DFT results

At the r²SCAN+SOC level, the Ar_i⁰ defect in AgSn2TeSe3 (#166) (28 atoms per supercell) (remark: doubtful: a reported test of magnetic order or of stability may not show what is said of it) shows a mean density of states in a window of roughly ±0.4 eV centred on EF of 0.277 states/eV per atom.
At the LDA level, La2CoGa8 (#123) (uniaxially strained by -1% along [100]) shows a mean density of states in a window of roughly ±0.4 eV centred on EF of 0.429 states/eV per atom.
According to r²SCAN, Pt4Ni3 (#146) (nonmagnetic calculation) has a mean density of states in a window of roughly ±0.4 eV centred on EF of 1.804 states/eV per atom and a relative energy E_rel (FM-initialized state taken as zero) of 166.8 meV per Ni atom.
At the r²SCAN level, a neutral Si-on-Cu antisite in TiCuGeSi (P4/nmm) (32-atom cell) shows a mean density of states in a window of roughly ±0.4 eV centred on EF of 0.289 states/eV per atom.
According to BEEF-vdW, nine-layer rhombohedral barium ruthenate (under +5.4% shear between [1-100] and [11-20]) has a mean density of states in a window of roughly ±0.4 eV centred on EF of 0.640 states/eV per atom, a strain energy of 6.275 meV atom⁻¹ and a shearing stress of 2.537 GPa.
At the r²SCAN level, V3Te2Se2 (#12) (moments aligned ferromagnetically) (remark: doubtful: it relaxed to a cell whose proportions differ from the given one's by over 8%) shows a mean density of states in a window of roughly ±0.4 eV centred on EF of 0.476 states/eV per atom, a spin polarization around the Fermi energy of 97.75 % and a largest on-site spin moment of 2.330 μB.
At the LDA (VWN) level, LaSc2O4 (Cmcm) shows a mean density of states in a window of roughly ±0.4 eV centred on EF of 0.298 states/eV per atom.
At the GGA-PBEsol level, Fe substituting for V (next to 8 V) in V8Rh (I4/mmm) (1 in 24) shows a mean density of states in a window of roughly ±0.4 eV centred on EF of 1.005 states/eV per atom.
According to GGA-PBEsol, La2PdAuAg4 (P1) (P1 order with 33% unlike pairs) has a mean density of states in a window of roughly ±0.4 eV centred on EF of 0.371 states/eV per atom and an energy relative to the ordered C2 structure of 2.796 meV atom⁻¹.
According to r²SCAN, the Cd_Mg defect (site 1 of 2) in Mg4Sc5Ni (#123) (25% Cd doping) has a mean density of states in a window of roughly ±0.4 eV centred on EF of 0.868 states/eV per atom.
According to optB88-vdW, the Ni_Mn defect (next to 1 Co, 8 Fe and 5 Mn) in MnFeCoPt (#99) (16.7% Ni doping) has a mean density of states in a window of roughly ±0.4 eV centred on EF of 1.269 states/eV per atom, a spin polarization around the Fermi energy of -8.92 %, a net μ_spin per cell of 39.5 μB and a largest on-site spin moment of 2.941 μB.
According to BEEF-vdW, Zr4C (#221) has a mean density of states in a window of roughly ±0.4 eV centred on EF of 1.168 states/eV per atom.